First-principles data

Formula & Symmetry & expt. & Functional & Remark & Result \\
\hline
RbKNa2S2 & P4mm, no. 99 & - & r2SCAN+rVV10 & - & vibrational entropy at 50 K 27.0 J/(mol K); vibrational entropy at 100 K 81.0 J/(mol K); vibrational entropy at 200 K 165.0 J/(mol K); vibrational entropy at 298 K 220.8 J/(mol K); vibrational entropy at 600 K 322.8 J/(mol K); vibrational entropy at 1000 K 398.4 J/(mol K) \\
La8CoRh2Pd & P2/m, no. 10 & - & DFT (r2SCAN) & - & formation energy relative to the convex hull 71 meV per atom; atomisation energy per atom 4.67 eV atom⁻¹; DOS(E_F) 0.89 per eV per atom; bare Sommerfeld coefficient 25.1 mJ/(mol K²); D_calc 6.39 g/cc \\
Ba2Pt4GaSb3 & P-4m2, no. 115 & - & DFT (r2SCAN) & - & formation energy relative to the convex hull 25 meV per atom; atomisation energy per atom 4.62 eV atom⁻¹; DOS(E_F) 0.55 per eV per atom; bare Sommerfeld coefficient 13.1 mJ/(mol K²); D_calc 10.53 g/cc; DFT+SOC formation energy -0.862 eV atom⁻¹ \\
ErAuIn & P-62m, no. 189 & - & DFT (r2SCAN) & 4f levels left out & formation energy relative to the convex hull 0.0 meV per atom; DOS(E_F) 0.32 per eV per atom; bare Sommerfeld coefficient 2.25 mJ/(mol K²); D_calc 11.96 g/cc; DFT+SOC formation energy -0.871 eV atom⁻¹ \\
SrYSi2 & Amm2 & - & DFT (r2SCAN) & - & formation energy relative to the convex hull 103 meV per atom; atomisation energy per atom 4.43 eV atom⁻¹; DOS(E_F) 0.43 per eV per atom; bare Sommerfeld coefficient 4.08 mJ/(mol K²); D_calc 3.94 g/cc \\
V5W4Ru & P4/mmm, no. 123 & - & DFT (r2SCAN) & - & formation energy relative to the convex hull 32 meV per atom; atomisation energy per atom 6.31 eV atom⁻¹; DOS(E_F) 0.50 per eV per atom; bare Sommerfeld coefficient 11.8 mJ/(mol K²); D_calc 12.75 g/cc; DFT+SOC formation energy -0.154 eV atom⁻¹ \\
B4 MgSe & - & MgSe (rock salt, Fm-3m): heat capacity 47.98 J/(mol K) (298 K) & r2SCAN+rVV10 & - & constant-volume heat capacity (Cv, 50 K) 14.2 J/(mol K); constant-volume heat capacity (Cv, 100 K) 28.0 J/(mol K); constant-volume heat capacity (Cv, 200 K) 41.6 J/(mol K); constant-volume heat capacity (Cv, 298 K) 45.8 J/(mol K); constant-volume heat capacity (Cv, 600 K) 48.8 J/(mol K); constant-volume heat capacity (Cv, 1000 K) 49.4 J/(mol K) \\
LaYP2 & R-3m, no. 166 & - & r2SCAN+rVV10 & - & formation energy relative to the convex hull 15 meV per atom; atomisation energy per atom 5.75 eV atom⁻¹; DOS(E_F) 0.06 per eV per atom; bare Sommerfeld coefficient 0.52 mJ/(mol K²); D_calc 4.78 g/cc \\
Ta4CoP & I422, no. 97 & - & DFT (r2SCAN) & - & formation energy relative to the convex hull 0.0 meV per atom; atomisation energy per atom 7.24 eV atom⁻¹; DOS(E_F) 0.32 per eV per atom; bare Sommerfeld coefficient 4.50 mJ/(mol K²); D_calc 14.67 g/cc; DFT+SOC formation energy -0.595 eV atom⁻¹ \\
Co9Si4B2 & I-42m & - & DFT (r2SCAN) & - & formation energy relative to the convex hull 0.0 meV per atom; atomisation energy per atom 5.25 eV atom⁻¹; DOS(E_F) 0.28 per eV per atom; bare Sommerfeld coefficient 9.8 mJ/(mol K²); D_calc 7.39 g/cc \\
KOsSbO6 & Imma, no. 74 & - & DFT (r2SCAN) & - & formation energy relative to the convex hull 34 meV per atom; atomisation energy per atom 4.62 eV atom⁻¹; DOS(E_F) 0.36 per eV per atom; bare Sommerfeld coefficient 7.65 mJ/(mol K²); D_calc 5.63 g/cc; DFT+SOC formation energy -1.442 eV atom⁻¹ \\
CuZnS2 & P-4m2, no. 115 & - & DFT (r2SCAN) & - & formation energy relative to the convex hull 64 meV per atom; atomisation energy per atom 3.39 eV atom⁻¹; DOS(E_F) 0.68 per eV per atom; bare Sommerfeld coefficient 6.44 mJ/(mol K²); D_calc 4.36 g/cc \\